First-principles data

Q: What does r2SCAN+rVV10 give for Sr5Bi6NiO12Cl6 (Amm2)?
A: The total spin moment per formula unit is 0.00 μB.

Q: What does DFT-r2SCAN give for the lithium titanium oxide LiTi3O5 (Cm)?
A: The total magnetic moment is 0.00 μB per formula unit.

Task: estimate the DFT-r2SCAN result for CuBSeS (Pna21).
Answer: magnetic moment 0.00 μB/formula unit

Q: What does AM05 give for the cesium cobalt sulfide CsCoS2 (Immm) (remark: other calculations of this phase find no net moment)?
A: The total spin moment per formula unit is 0.85 μB.

Q: What does DFT-r2SCAN give for the cobalt tin germanide CoSnGe (P21)?
A: The magnetic moment is 0.08 μB/formula unit.

Task: estimate the v2-sregTM result for Fe2Rh (Fd-3m) (remark: another spin order may be lower).
Answer: total spin moment per formula unit 4.41 μB

Q: What does DFT-r2SCAN give for the Fe-Sn compound FeSn2 (I4/mcm)?
A: The net moment per formula unit is 0.00 μB.

Q: What does r2SCAN+rVV10 give for Cd3Sn (I4/mmm)?
A: The total magnetic moment per formula unit is 0.00 μB.

Q: What does DFT (LDA) give for VPdAs (P-62m)?
A: The magnetic moment is 0.00 μB/formula unit.

Task: estimate the DFT-r2SCAN result for the Er-Cu-Ag compound ErCu4Ag (F-43m) (remark: 4f moments left out).
Answer: total spin moment 0.00 μB/formula unit

Task: estimate the r2SCAN0 result for Ba2CuSi2O7 (P-421m) (remark: other calculations of this phase find no net moment).
Answer: magnetic moment per formula unit 1.00 μB

Q: What does DFT-r2SCAN give for CdAl2S4 (Pnma)?
A: The net moment is 0.00 μB/formula unit.